{"formula": "Ti3Sb2", "sg": "No. 62", "xc": "r²SCAN", "volume [Å³/atom]": 20.1}
{"formula": "Ti4RuPd", "sg": "No. 123", "xc": "r²SCAN", "volume [Å³/atom]": 15.5}